Computed values

Compound	Space group	Theory	Result
WTiC	Cmmm	PBEsol	density 10.77 g/cm^3; mean nearest-neighbour distance 2.059 Å; a-axis length 6.958 Å; length of lattice vector b 7.025 Å; unit-cell parameter c 3.075 Å; average distance from the W site to its 3 nearest neighbors 2.084 Å
In2Pb	P6/mmm	r2SCAN	density 8.56 g/cm^3; atomization energy per atom 2.51 eV atom⁻¹; density of states at the Fermi energy 0.478 per eV per atom